Computed values

SG4 predicts that GaN₈Sc₇ [P4/mmm] has a volume of the unit cell of 175.9 Å³ and a number of formula units Z of 1. PBE predicts that S₃TaTl [Pnma] has a volume of the unit cell of 490.8 Å³ and a number of formula units Z of 4. r2SCAN+U gives Ca₇Mg₂N₆ [C2/m] a volume of the unit cell of 468.0 Å³ and a number of formula units Z of 2. r2SCAN predicts that ClEuF [P4/nmm] has a volume of the unit cell of 115.7 Å³ and a number of atoms in the cell of 6. PBEsol predicts that Al₆Pt₅Ru [C2/m] (remark: doubtful: it relaxed to a cell whose proportions differ from the given one's by over 8%) has a volume of the unit cell of 338.6 Å³ and a number of atoms in the cell of 24. r2SCAN gives fluorite-type tin dioxide [Fm-3m] a volume of the unit cell (Z = 4) of 130.1 Å³. r2SCAN gives CoZn [P4/nmm] a volume of the unit cell (4 atoms) of 48.88 Å³. rev-vdW-DF2 predicts that Co2ZnGa4Ge [P42/m] has a volume of the unit cell (16 atoms) of 274.6 Å³ and a volume per atom of 17.16 Å³. r2SCAN gives OZr₆ [C2/m] a volume of the unit cell (14 atoms) of 285.6 Å³. HISS predicts that Mo₄NbSi [Amm2] has a volume of the unit cell of 181.6 Å³ and a number of formula units Z of 2. r2SCAN predicts that Mg₂P₇Si₅Zn₂ [P2] has a volume of the unit cell (Z = 1) of 323.4 Å³. r2SCAN+SOC predicts that MoTa₂W₃ [P-3m1] has a volume of the unit cell of 98.55 Å³ and a number of formula units Z of 1. SevenNet-0 (machine-learned potential) gives Cd₃Mg₂SSeTe₃ [C222₁] a volume of the unit cell of 1282 Å³ and a number of atoms in the cell of 40. r2SCAN predicts that Au₇BiSr₂ [P-4m2] has a volume of the unit cell (Z = 1) of 238.4 Å³ and a volume per atom of 23.84 Å³. r2SCAN+rVV10 gives Cs₂GeI₄ [I4/mmm] a volume of the unit cell of 644.3 Å³, a number of atoms in the cell of 14 and a volume per atom of 46.02 Å³. r2SCAN+D4 gives CuLi₃S₄Ti [P6₃mc] a volume of the unit cell of 332.8 Å³ and a number of formula units Z of 2. r2SCAN predicts that Be₃GaMn₂ [R-3m] has a volume of the unit cell (hexagonal axes, 18 atoms) of 193.9 Å³. PBE+D3 gives MgCdTe2 [I-42d] a volume of the unit cell of 548.9 Å³ and a number of atoms in the cell of 16. SevenNet-l3i5+D3(BJ) (machine-learned potential) gives AgAsO₂ [C2] a volume of the unit cell (16 atoms) of 259.8 Å³. r2SCAN predicts that CoOs3 [Pm-3m] has a volume of the unit cell of 52.52 Å³ and a number of atoms in the cell of 4. PBEsol gives InGa5N3PAs2 [Cm] a volume of the unit cell (24 atoms) of 407.6 Å³. LDA gives Al₃As₂Ga₃P₄ [P3m1] a volume of the unit cell (Z = 1) of 247.1 Å³. PBEsol predicts that BKS₄Si [I-4] has a volume of the unit cell (14 atoms) of 307.8 Å³. LDA predicts that GaLuTi [P4/nmm] has a volume of the unit cell of 114.8 Å³ and a number of formula units Z of 2.